Calculated properties

Within DFT-r2SCAN, In₅AlP₂As₄ (#99) is found to have a theoretical band gap of 0.00 eV.